Calculated properties

Calculations on v_Se in Ca₃SeS₂ (space group P-3m1) with DD-RSH-CAM (remark: further charges may be stable) yield a (2+/+) charge transition level above the VBM of 1.98 eV, a (2+/+) charge transition level below the CBM of 1.86 eV, a (+/0) charge transition level above the VBM of 2.99 eV and a (+/0) charge transition level below the CBM of 0.85 eV.